{"compound": "Ba2RhPdSn4", "space_group": "Amm2, #38", "system": "at 1.5 gigapascals", "method": "r²SCAN", "longest Sn bond length in the first coordination shell [Å]": 3.159, "ΔV/V_0 [%]": -2.574}
{"compound": "Cu10InSn", "space_group": "C2/m, #12", "system": "-1.6% (010) biaxial strain", "method": "r²SCAN", "longest Sn bond length in the first coordination shell [Å]": 2.735, "out-of-plane strain normal to (010) [%]": 1.977}